Q: What does HSE06 give for Cu2Ba3P4 [C2/m]?
A: The computed band gap is 0.00 eV.

Q: What does HSE06 give for TiCr2Se4 [C2/m]?
A: The computed band gap is 0.21 eV.

Task: estimate the r2SCAN+rVV10 result for AgOCN [P21/m].
Answer: computed band gap 3.31 eV

Task: estimate the HSE06 result for LuAuSn [F-43m].
Answer: computed band gap 0.13 eV

Task: estimate the SOGGA result for MoWTa2Se8 [P-6m2].
Answer: computed band gap 0.00 eV

Q: What does r2SCAN give for Ba4Ge3O10 [I4/mmm] (uniaxial [110] strain of +1.5%, laterally clamped)?
A: The computed band gap is 0.92 eV.

Task: estimate the HISS result for MoCdInF6 [P312].
Answer: computed band gap 4.03 eV

Task: estimate the HSE06 result for a (110)-oriented surface of AlAg4Au5 [P4/mmm] (film thickness 6.2 Å).
Answer: computed band gap 0.00 eV

Task: estimate the HSE06+D3(BJ) result for LaSc3I4Br4 [Cm].
Answer: computed band gap 0.00 eV

Task: estimate the HSE06 result for RhRb2Cs2O4 [C2/m].
Answer: computed band gap 2.45 eV

Q: What does r2SCAN give for AlSiP [R3m]?
A: The computed band gap is 1.38 eV.

Task: estimate the HSE06 result for AgAu [P-3m1].
Answer: computed band gap 0.00 eV

Q: What does r2SCAN+U give for U4PbO12 [C2/m]?
A: The computed band gap is 1.56 eV.

Q: What does PBE0 give for NaAlSi8(CN2)6N8 [P2]?
A: The computed band gap is 6.43 eV.

Q: What does PBEsol give for PdNi3 [I4/mmm]?
A: The computed band gap is 0.00 eV.

Q: What does r2SCAN+rVV10 give for Ce2Pb3Bi3 [Pmmm]?
A: The computed band gap is 0.00 eV.

Task: estimate the r2SCAN+rVV10 result for Li3In3Sn5 [R3m].
Answer: computed band gap 0.00 eV

Task: estimate the r2SCAN+SOC result for Cd4STe3 [R3m].
Answer: computed band gap 0.41 eV

Task: estimate the sX-LDA result for an ultrathin sheet of Sn7MgO8 [Amm2] (layer count 2).
Answer: computed band gap 1.86 eV

Q: What does HSE06 give for K2Be(SeO4)2·2H2O [P21/c]?
A: The computed band gap is 6.01 eV.

Q: What does HSE06 give for Bi2InAu2Sb [P-4m2]?
A: The computed band gap is 0.00 eV.

Q: What does HSE06 give for the (110) surface of Ru2CoNi2Al5 [P4/mmm] (8.3 Å film)?
A: The computed band gap is 0.00 eV.

Q: What does B1WC give for Fr2MoCuI6 [Fm-3m] (remark: not the ground state)?
A: The computed band gap is 1.32 eV.

Task: estimate the vdW-DF-C09 result for HfPtVS6 [P312].
Answer: computed band gap 0.00 eV

Q: What does r2SCAN+U give for NpNi2Ba3O9 [P-3m1]?
A: The computed band gap is 0.00 eV.

Q: What does HSE06 give for InAsF6 [R-3]?
A: The computed band gap is 4.78 eV.

Q: What does HSE06 give for C30H20Cd3N14S12 [P-1]?
A: The computed band gap is 2.90 eV.

Task: estimate the r2SCAN+rVV10 result for HfAgNaTe3 [P21/m].
Answer: computed band gap 0.30 eV

Q: What does r2SCAN give for AlPd2Sc4 [R-3m]?
A: The computed band gap is 0.00 eV.

Task: estimate the PBEsol result for MgBaB2O5 [C2].
Answer: computed band gap 4.38 eV

Task: estimate the HSE06 result for ordered ZnSe0.5S0.5 [I-42d].
Answer: computed band gap 2.75 eV

Q: What does PBEsol give for Ge2OF2 [P42/nmc]?
A: The computed band gap is 2.72 eV.